orthorhombic ZrMoSi4C6 (Pmm2) by DFT-LDA => electronic density of states near the Fermi level (within about 0.4 eV) 0.193 states/eV per atom
Cr2Th3N6 (I4/mmm), double counting: following, bands: pbesol, kelvin: 600 by PBEsol+DMFT at 600 K, paramagnetic => theoretical paramagnetic-phase band gap from dynamical mean-field theory 0.0 eV, maximum persistent local moment μ_loc (one Cartesian component, paramagnetic DMFT) 1.88 Bohr magnetons, largest DMFT instantaneous on-site magnetic moment (z component) 2.498 Bohr magnetons